Calculated properties

We ran r²SCAN on ThMn2Ge2 in I4/mmm and found that its net moment is 0.00 μB/formula unit.
When Mo2C8O2NCl4 in Cmmm is calculated with r2SCAN+rVV10 (remark: the magnetic order is undecided), the net moment is 0.30 μB/formula unit.
When Ir$_3$O$_{10}$Sn$_2$ in Cmmm, no. 65 is calculated with r²SCAN (remark: the magnetic order is undecided), the net moment is 0.00 μB/formula unit.
When K5Na3O4 in Amm2 is calculated with HSE, the net moment is 0.00 μB/formula unit.
When C$_4$HfZr$_4$ in P$\bar{1}$, no. 2 is calculated with r²SCAN, the net moment is 0.00 μB/formula unit.
When Lu3Sc4MgIr8 in Pmmm is calculated with r²SCAN, the net moment is 0.00 μB/formula unit.
We ran r²SCAN on MoN$_5$Ta$_2$ in P2/c, no. 13 and found that its net moment is 0.00 μB/formula unit.
When PtIBr in Cm is calculated with r2SCAN+rVV10, the net moment is 0.00 μB/formula unit.
When Fe$_2$Ge$_3$O$_{12}$Sr$_3$ in Ia$\bar{3}$d, no. 230 is calculated with r2SCAN+U, the net moment is 0.00 μB/formula unit.
When As$_8$Ca$_4$CuMn$_5$Ni$_2$ in Fmm2, no. 42 is calculated with GGA-PBEsol (remark: another spin order may be lower), the net moment is 15.28 μB/formula unit.
When Cd₄Te₂SeS in I-4 is calculated with HSE06+D3, the net moment is 0.00 μB/formula unit.
When BaNiF6 in R-3m is calculated with r2SCAN+U, the net moment is 0.00 μB/formula unit.
When Ag$_3$LiO$_6$Si$_2$ in Pca2$_1$, no. 29 is calculated with r2SCAN+rVV10, the net moment is 0.00 μB/formula unit.
We ran BEEF-vdW on rock-salt CeN and found that its net moment is 0.7 μB/formula unit.
When CaMn$_2$O$_8$Sr$_3$ in P4mm, no. 99 is calculated with r2SCAN+U, the net moment is 0.00 μB/formula unit.
We ran r²SCAN on As$_3$K$_2$SbTe$_2$ in P$\bar{1}$, no. 2 and found that its net moment is 0.00 μB/formula unit.
When GeHLaNi in P4/nmm, no. 129 is calculated with r²SCAN, the net moment is 0.00 μB/formula unit.
We ran PBE0 on Mg6CdMnGa8Al8O32 in P1 (remark: the magnetic order is undecided) and found that its net moment is 5.00 μB/formula unit.
We ran r²SCAN on BaF$_6$IrLi in P$\bar{3}$1c, no. 163 and found that its net moment is 0.00 μB/formula unit.
When GaMnO$_6$Sb$_2$ in P1, no. 1 is calculated with r2SCAN+rVV10 (remark: the magnetic order is undecided), the net moment is 4.0 μB/formula unit.
We ran r2SCAN+rVV10 on Cl$_4$CsRe in I4/mcm, no. 140 and found that its net moment is 0.00 μB/formula unit.
When As$_4$Ge$_5$Te$_5$ in R3m, no. 160 is calculated with r2SCAN+D4, the net moment is 0.00 μB/formula unit.
We ran r²SCAN on ScTa2B6 in P6/mmm and found that its net moment is 0.00 μB/formula unit.
We ran r²SCAN on Ba$_2$O$_6$RhZn in Fm$\bar{3}$m, no. 225 and found that its net moment is 0.00 μB/formula unit.
We ran r²SCAN on Ca$_2$Li$_3$O$_6$Os in C2/m, no. 12 and found that its net moment is 0.00 μB/formula unit.
When Lu$_2$O$_7$Rh$_2$ in Fd$\bar{3}$m, no. 227 is calculated with r²SCAN, the net moment is 2.00 μB/formula unit.
We ran r²SCAN on wurtzite-derived N$_3$PZn$_2$ and found that its net moment is 0.00 μB/formula unit.
We ran r2SCAN+rVV10 on As$_2$MgZn$_2$ in P$\bar{3}$m1, no. 164 and found that its net moment is 0.00 μB/formula unit.
When MgMnGe in P4/nmm is calculated with RPBE (remark: other calculations of this phase find no net moment), the net moment is 2.11 μB/formula unit.
We ran HSE on Ni8Ga in I4/mmm (remark: doubtful: the cell isn't fully relaxed) and found that its net moment is 5.69 μB/formula unit.
We ran LDA on Fe$_3$Ni$_5$ in Cmmm, no. 65 and found that its net moment is 11.05 μB/formula unit.
We ran GGA-PBE on As$_5$Fe$_3$NiSb$_3$ in Pm, no. 6 (remark: another spin order may be lower) and found that its net moment is 1.00 μB/formula unit.